Fe4Ge4Sc3 (Immm, No. 71)
functional: DFT (PBE)
cell volume (Z = 2): 344.7 Å³

LuSe (lutetium monoselenide) (P6_3/mmc, No. 194)
functional: DFT (PBEsol)
unit-cell volume (4 atoms): 86.79 Å³

ordered Sn0.5Ge0.5O2 (Cmmm, No. 65)
functional: CHGNet 0.3.0 (machine-learned potential)
unit cell volume: 134.0 Å³
number of atoms in the cell: 12
volume per atom: 11.17 Å³

NaLaTi2O6 (sodium lanthanum titanate) (C2/m, No. 12)
functional: DFT-LDA
volume of the unit cell: 305.1 Å³
number of atoms in the cell: 20

LuSbO4 (I41/a)
functional: vdW-DF2
volume of the conventional unit cell (Z = 4): 315.9 Å³
volume per atom: 13.16 Å³

BiLi2Rb4Sb (Amm2, No. 38)
functional: HSEsol
unit-cell volume (Z = 2): 624.9 Å³

In5Pd2Sr (Immm, No. 71)
functional: HSE03
unit-cell volume (16 atoms): 380.7 Å³

S5Se3Ta2Ti2 (Pm, No. 6)
functional: PBE+D3(BJ)
volume of the conventional unit cell: 235.2 Å³
number of formula units Z: 1

NaHF2 (sodium bifluoride) (R-3m, No. 166)
functional: PBE+D3(BJ)
volume of the conventional unit cell (hexagonal axes, 12 atoms): 147.9 Å³

CoCsO2 (Cmce, No. 64)
functional: r²SCAN+U
unit cell volume: 618.9 Å³
number of atoms in the cell: 32
volume per atom: 19.34 Å³

Ti2C (dititanium carbide) (Fd-3m, No. 227)
functional: DFT (PBEsol)
cell volume (48 atoms): 625.1 Å³

Co2Cu3Ti3 (P-62m, No. 189)
functional: DFT (PBEsol)
unit cell volume (8 atoms): 103.9 Å³

Cd2SeTe (R-3m, No. 166)
functional: DFT-LDA
volume of the unit cell (hexagonal axes): 290.9 Å³
number of formula units Z: 3
volume per atom: 24.24 Å³

LiBiO3 (R-3)
functional: r²SCAN+rVV10
unit-cell volume (hexagonal axes, 30 atoms): 366.3 Å³

L12 YAl3 (Pm-3m)
functional: DFT (PBEsol)
volume of the unit cell: 75.11 Å³
number of atoms in the cell: 4

AlGa5P6 (C222, No. 21)
functional: r²SCAN0
unit cell volume: 482.7 Å³
number of formula units Z: 2